Simulation summary

Ag1 Au2 Pd3 Sn6 [C2/m] | DFT-PBEsol | unit cell volume 502.3 Å³ | number of formula units Z 2 | volume per atom 20.93 Å³
monoclinic GaAlO3 [C2/m] | r2SCAN+rVV10 | unit cell volume 199.0 Å³ | number of formula units Z 4
Bi1 Na3 [P3̄c1] | DFT-r2SCAN | unit cell volume (24 atoms) 736.9 Å³
C1 Er1 F2 Ho1 [P3m1] | DFT-r2SCAN | unit cell volume (5 atoms) 70.80 Å³